Simulation summary

* ZnSeF [C2], biaxially strained by +1.6% in the (001) plane: HSE06 hybrid DFT theoretical smallest direct gap 2.931 eV, energy relative to the unstrained cell 1.846 meV/atom, mean in-plane stress, positive in tension 0.793 GPa
* InAl3P2As2 [Amm2], uniaxial [100] strain of +1.2%: DFT (PBEsol) theoretical smallest direct gap 1.189 eV
* NaBaAgSnSe4 [I-4]: HSE06 hybrid DFT theoretical smallest direct gap 2.150 eV, hole mass (harmonic mean over directions) 0.787 m_e
* Cu2SiSe3 [P21/c], (001) in-plane biaxial strain of +1.5%, no out-of-plane cell relaxation: M11 theoretical smallest direct gap 6.663 eV